Calculated properties

band alignment in G0W0 (on r²SCAN's bands) gives the (0001) surface of ZrNBr [R-3m] a G0W0 ionization potential of the most stable surface of 7.10 eV and a depth of the G0W0 quasiparticle conduction band edge below the vacuum level of 4.51 eV.